When PdRu<sub>2</sub>Hf<sub>3</sub> in P4/mmm, tetragonal is calculated with PBEsol+DMFT, the γ is 9.228 mJ/(mol K²).
We ran PBEsol+DMFT on the (110) facet of Mn<sub>2</sub>VAs in Fm-3m, cubic (8.0 Å thick film) and found that its γ is 21.916 mJ/(mol K²).
When NiSrGeN in P4/nmm, tetragonal is calculated with PBEsol+DMFT, the γ is 4.032 mJ/(mol K²).
We ran PBEsol+DMFT on the (11-20) facet of FeLaSi<sub>2</sub> in R-3m, rhombohedral (3.9 Å thick film) and found that its γ is 35.280 mJ/(mol K²).
When VZr<sub>3</sub>P<sub>4</sub> in P3m1, trigonal is calculated with PBEsol+DMFT, the γ is 15.088 mJ/(mol K²).
When the (010) facet of PdV<sub>4</sub> in Fmmm, orthorhombic (4.2 Å thick film) is calculated with PBEsol+DMFT, the γ is 24.975 mJ/(mol K²).
When TiPd3Zn4 in P4/mmm is calculated with PBEsol+DMFT, the γ is 11.584 mJ/(mol K²).
When the (10-10) facet of TiHfGe in P-62m, hexagonal (6.1 Å thick film) is calculated with PBEsol+DMFT, the γ is 16.029 mJ/(mol K²).
When Mo2PtNi in Pmmm is calculated with PBEsol+DMFT, the γ is 8.724 mJ/(mol K²).
When Ti3Pt in Pm-3n is calculated with PBEsol+DMFT, the γ is 15.708 mJ/(mol K²).
When V<sub>2</sub>S<sub>3</sub> in R-3c, rhombohedral is calculated with PBEsol+DMFT, the γ is 4.510 mJ/(mol K²).
When Co<sub>2</sub>Mn<sub>2</sub>YLaP<sub>4</sub> in C222, orthorhombic is calculated with PBEsol+DMFT, the γ is 12.69 mJ/(mol K²).